Simulation summary

Rb₂CuCl₃ in Pnma, No. 62, conduction electrons | HSE06 + SOC | Seebeck coefficient at 900 K and a carrier concentration of 1e+18 cm⁻³: -528 uV/K | Seebeck coefficient at 900 K and a carrier concentration of 1e+19 cm⁻³: -332 uV/K | Seebeck coefficient at 900 K and a carrier concentration of 1e+20 cm⁻³: -151 uV/K